Computed values

formula; space group; method; result
CaCu2Au4; I4/mmm; r²SCAN; resistivity times mean free path along worst axis 13.9 ×10⁻¹⁶ Ω m²
cubic HfCu2Zn; Fm-3m; r²SCAN; "unscreened plasma energy of free electrons 4.96 eV; lowest plasmon 13.83 eV; plasmonic quality −ε1/ε2 at 633 nm 0.38; sunlight absorbed by an opaque piece 45 %; daylight through a 10 nm film 43 %; mean interband ε2 from 800 to 2500 nm 26"